Simulation summary

r2SCAN gives Ta4IrC2 (space group Cmcm, #63) an energy above hull of 62 meV/atom, a cohesive energy of 8.39 eV/atom, a states at Fermi level of 0.50 per eV per atom, an unenhanced Sommerfeld coefficient of 8.26 mJ/(mol K²), a density of 16.05 g/cm³ and a formation energy with spin-orbit coupling of -0.654 eV/atom.
r2SCAN gives Ca2Sc3Ge4 (space group Pnma, #62) an energy above hull of 0.0 meV/atom, a cohesive energy of 4.41 eV/atom, a states at Fermi level of 0.47 per eV per atom, an unenhanced Sommerfeld coefficient of 9.90 mJ/(mol K²) and a density of 4.30 g/cm³.
r2SCAN predicts that FeCoPd4 (space group C2/m, #12) has an energy above hull of 32 meV/atom, a cohesive energy of 4.39 eV/atom, a states at Fermi level of 0.49 per eV per atom, an unenhanced Sommerfeld coefficient of 6.84 mJ/(mol K²) and a density of 10.69 g/cm³.
r2SCAN predicts that Y4Ni3Au (space group Pmm2, #25) has an energy above hull of 19 meV/atom, a cohesive energy of 4.73 eV/atom, a states at Fermi level of 0.68 per eV per atom, an unenhanced Sommerfeld coefficient of 12.88 mJ/(mol K²), a density of 7.19 g/cm³ and a formation energy with spin-orbit coupling of -0.513 eV/atom.
r²SCAN+U gives K2Na2W3MoO12 (space group Amm2) an energy above hull of 31 meV/atom, a states at Fermi level of 0.06 per eV per atom, an unenhanced Sommerfeld coefficient of 2.8 mJ/(mol K²), a density of 6.59 g/cm³ and a states at Fermi level with spin-orbit coupling of 0.06 per eV per atom.
r2SCAN predicts that TaMnRuIr (space group F-43m) has an energy above hull of 0.0 meV/atom, a cohesive energy of 6.71 eV/atom, a states at Fermi level of 0.12 per eV per atom, an unenhanced Sommerfeld coefficient of 1.12 mJ/(mol K²), a density of 14.64 g/cm³ and a formation energy with spin-orbit coupling of -0.562 eV/atom.
r2SCAN predicts that Nb3WMo (space group C2/m, #12) has an energy above hull of 3 meV/atom, a cohesive energy of 6.66 eV/atom, a states at Fermi level of 0.70 per eV per atom, an unenhanced Sommerfeld coefficient of 8.30 mJ/(mol K²), a density of 10.92 g/cm³ and a formation energy with spin-orbit coupling of -0.074 eV/atom.
r2SCAN gives Cs8Ga11 (space group R-3c, #167) an energy above hull of 0.0 meV/atom, a cohesive energy of 2.15 eV/atom, a states at Fermi level of 0.02 per eV per atom, an unenhanced Sommerfeld coefficient of 1.0 mJ/(mol K²) and a density of 4.13 g/cm³.
r2SCAN predicts that ZrRhZn2 (space group Pmmn) has an energy above hull of 36 meV/atom, a cohesive energy of 4.07 eV/atom, a states at Fermi level of 0.40 per eV per atom, an unenhanced Sommerfeld coefficient of 3.76 mJ/(mol K²) and a density of 8.63 g/cm³.
r²SCAN+rVV10 predicts that Cu2AsF6 (space group C2/c) has an energy above hull of 137 meV/atom, a cohesive energy of 3.66 eV/atom, a states at Fermi level of 0.23 per eV per atom, an unenhanced Sommerfeld coefficient of 4.95 mJ/(mol K²) and a density of 4.40 g/cm³.
r2SCAN predicts that Y2Ru2Zn (space group C2/c, #15) has an energy above hull of 43 meV/atom, a cohesive energy of 4.79 eV/atom, a states at Fermi level of 0.62 per eV per atom, an unenhanced Sommerfeld coefficient of 7.35 mJ/(mol K²) and a density of 7.39 g/cm³.
r2SCAN predicts that Ca3CoGa3 (space group C2/m) has an energy above hull of 72 meV/atom, a cohesive energy of 3.17 eV/atom, a states at Fermi level of 0.50 per eV per atom, an unenhanced Sommerfeld coefficient of 8.26 mJ/(mol K²) and a density of 3.98 g/cm³.
r2SCAN gives Y2Ta2C3 (space group C2/m, #12) an energy above hull of 28 meV/atom, a cohesive energy of 7.30 eV/atom, a states at Fermi level of 0.35 per eV per atom, an unenhanced Sommerfeld coefficient of 5.88 mJ/(mol K²), a density of 8.72 g/cm³ and a formation energy with spin-orbit coupling of -0.585 eV/atom.
r2SCAN predicts that Hf2PtAs (space group P2_1/m, #11) has an energy above hull of 102 meV/atom, a cohesive energy of 6.40 eV/atom, a states at Fermi level of 0.38 per eV per atom, an unenhanced Sommerfeld coefficient of 3.60 mJ/(mol K²), a density of 13.87 g/cm³ and a formation energy with spin-orbit coupling of -1.086 eV/atom.
r2SCAN predicts that PdGaO2 (space group P63/mmc) has an energy above hull of 22 meV/atom, a cohesive energy of 4.58 eV/atom, a states at Fermi level of 0.11 per eV per atom, an unenhanced Sommerfeld coefficient of 1.08 mJ/(mol K²) and a density of 7.66 g/cm³.
r2SCAN predicts that Y5Sn3S (space group P6_3/mcm, #193) has an energy above hull of 0.0 meV/atom, a cohesive energy of 4.98 eV/atom, a states at Fermi level of 0.47 per eV per atom, an unenhanced Sommerfeld coefficient of 9.90 mJ/(mol K²), a density of 5.86 g/cm³ and a formation energy with spin-orbit coupling of -1.275 eV/atom.
r2SCAN predicts that Mn2PuSe4 (space group Cmcm, #63) has an energy above hull of 34 meV/atom, a cohesive energy of 4.05 eV/atom, a states at Fermi level of 0.47 per eV per atom, an unenhanced Sommerfeld coefficient of 7.77 mJ/(mol K²), a density of 7.09 g/cm³ and a formation energy with spin-orbit coupling of -1.208 eV/atom.
r2SCAN predicts that Y6CuAl5 (space group Cmmm, #65) has an energy above hull of 48 meV/atom, a cohesive energy of 4.28 eV/atom, a states at Fermi level of 0.45 per eV per atom, an unenhanced Sommerfeld coefficient of 12.7 mJ/(mol K²) and a density of 4.38 g/cm³.
r2SCAN gives Sc3RuZn2 (space group Cmmm, #65) an energy above hull of 1 meV/atom, a cohesive energy of 4.07 eV/atom, a states at Fermi level of 0.43 per eV per atom, an unenhanced Sommerfeld coefficient of 6.00 mJ/(mol K²) and a density of 5.72 g/cm³.
r2SCAN gives Nb6Mo3Mn (space group P2_1/m, #11) an energy above hull of 39 meV/atom, a cohesive energy of 5.93 eV/atom, a states at Fermi level of 0.77 per eV per atom, an unenhanced Sommerfeld coefficient of 18.3 mJ/(mol K²) and a density of 8.91 g/cm³.
r2SCAN predicts that La2Ir2In (space group P4/mbm, #127) has an energy above hull of 77 meV/atom, a cohesive energy of 5.61 eV/atom, a states at Fermi level of 0.45 per eV per atom, an unenhanced Sommerfeld coefficient of 5.35 mJ/(mol K²), a density of 10.84 g/cm³ and a formation energy with spin-orbit coupling of -0.683 eV/atom.
r2SCAN predicts that CoPt3 (space group R-3m, #166) has an energy above hull of 54 meV/atom, a cohesive energy of 5.52 eV/atom, a states at Fermi level of 0.92 per eV per atom, an unenhanced Sommerfeld coefficient of 8.64 mJ/(mol K²), a density of 18.53 g/cm³ and a formation energy with spin-orbit coupling of -0.069 eV/atom.
r2SCAN gives Hf3Mn2Rh (space group P4/mmm, #123) an energy above hull of 77 meV/atom, a cohesive energy of 5.50 eV/atom, a states at Fermi level of 0.65 per eV per atom, an unenhanced Sommerfeld coefficient of 9.18 mJ/(mol K²), a density of 12.87 g/cm³ and a formation energy with spin-orbit coupling of -0.349 eV/atom.
r2SCAN predicts that La4CuZnRh2O12 (space group P-1, #2) has an energy above hull of 3 meV/atom, a cohesive energy of 5.72 eV/atom, a states at Fermi level of 0.22 per eV per atom, an unenhanced Sommerfeld coefficient of 10.2 mJ/(mol K²) and a density of 7.28 g/cm³.
r2SCAN predicts that AcPdSbH (space group P3m1) has an energy above hull of 0.0 meV/atom, a cohesive energy of 4.10 eV/atom, a states at Fermi level of 0.24 per eV per atom, an unenhanced Sommerfeld coefficient of 2.28 mJ/(mol K²), a density of 8.99 g/cm³ and a formation energy with spin-orbit coupling of -0.970 eV/atom.
r²SCAN+rVV10 predicts that Sr2NiRhGe2 (space group Ibam, #72) has an energy above hull of 48 meV/atom, a cohesive energy of 4.40 eV/atom, a states at Fermi level of 0.47 per eV per atom, an unenhanced Sommerfeld coefficient of 6.60 mJ/(mol K²) and a density of 5.53 g/cm³.
r2SCAN gives TmNiSn (space group Pnma, #62) (remark: 4f levels left out) an energy above hull of 0.0 meV/atom, a states at Fermi level of 0.48 per eV per atom, an unenhanced Sommerfeld coefficient of 3.42 mJ/(mol K²), a density of 9.85 g/cm³ and a formation energy with spin-orbit coupling of -0.707 eV/atom.
r2SCAN gives AgAu6Sb (space group Fmmm, #69) an energy above hull of 71 meV/atom, a cohesive energy of 3.21 eV/atom, a states at Fermi level of 0.27 per eV per atom, an unenhanced Sommerfeld coefficient of 5.04 mJ/(mol K²), a density of 15.89 g/cm³ and a formation energy with spin-orbit coupling of 0.039 eV/atom.
r2SCAN gives YMgNi10 (space group Pmmm, #47) an energy above hull of 55 meV/atom, a cohesive energy of 4.50 eV/atom, a states at Fermi level of 0.79 per eV per atom, an unenhanced Sommerfeld coefficient of 22.3 mJ/(mol K²) and a density of 7.54 g/cm³.
r2SCAN gives Ca2CoSn8 (space group P4/mmm, #123) an energy above hull of 94 meV/atom, a cohesive energy of 3.38 eV/atom, a states at Fermi level of 0.32 per eV per atom, an unenhanced Sommerfeld coefficient of 8.4 mJ/(mol K²), a density of 6.70 g/cm³ and a formation energy with spin-orbit coupling of -0.203 eV/atom.
r2SCAN predicts that Mn3Ni12Ge (space group P4/mmm, #123) has an energy above hull of 4 meV/atom, a cohesive energy of 4.55 eV/atom, a states at Fermi level of 0.53 per eV per atom, an unenhanced Sommerfeld coefficient of 19.8 mJ/(mol K²) and a density of 8.76 g/cm³.
r2SCAN predicts that CeAgSn (space group P6_3mc, #186) has an energy above hull of 0.0 meV/atom, a cohesive energy of 4.02 eV/atom, a states at Fermi level of 0.04 per eV per atom, an unenhanced Sommerfeld coefficient of 0.27 mJ/(mol K²), a density of 7.84 g/cm³ and a formation energy with spin-orbit coupling of -0.651 eV/atom.